Computed values

| Formula | Symmetry | Theory | Density [g/cm³] | Mean distance to the nearest neighbour [Å] | Lattice constant a [Å] | Lattice constant c [Å] | Mean distance from the Zn site to its first shell of neighbours [Å] |
|---|---|---|---|---|---|---|---|
| Zn4Bi2O | I4/mmm | r²SCAN | 8.364 | 2.277 | 4.581 | 13.16 | 2.188 |